compound; symmetry; theory; result
tetragonal LaZn2Ge2; P4/nmm, no. 129; r²SCAN; "mean Bader charge (La) 1.54 e; mean Bader charge (Zn) 0.04 e; mean Bader charge (Ge) -0.81 e"
Cs4NpPu3Se8; R-3m; r²SCAN+rVV10; "mean Bader charge (Cs) 0.77 e; mean Bader charge (Np) 1.81 e; mean Bader charge (Pu) 1.74 e; mean Bader charge (Se) -1.26 e"
tetragonal Sr2PdPt4As3; P-4m2, no. 115; r²SCAN; "mean Bader charge (Sr) 1.45 e; mean Bader charge (Pd) -0.22 e; mean Bader charge (Pt) -0.66 e; mean Bader charge (As) -0.01 e"
cubic Hf6Pd7Al16; Fm-3m, no. 225; r²SCAN; "mean Bader charge (Hf) 1.12 e; mean Bader charge (Pd) -3.62 e; mean Bader charge (Al) 1.16 e"
rhombohedral Nb2Ni3Pt3; R32, no. 155; r²SCAN; "mean Bader charge (Nb) 1.48 e; mean Bader charge (Ni) -0.16 e; mean Bader charge (Pt) -0.83 e"
Ba3Rh4Cu2; C2/m; r²SCAN; "mean Bader charge (Ba) 1.15 e; mean Bader charge (Rh) -0.75 e; mean Bader charge (Cu) -0.23 e"
monoclinic GaSi2Te6; C2/c, no. 15; r²SCAN+rVV10; "mean Bader charge (Ga) 0.65 e; mean Bader charge (Si) 0.87 e; mean Bader charge (Te) -0.40 e"
tetragonal NbCo2Rh; P4/mmm, no. 123; r²SCAN; "mean Bader charge (Nb) 1.30 e; mean Bader charge (Co) -0.21 e; mean Bader charge (Rh) -0.88 e"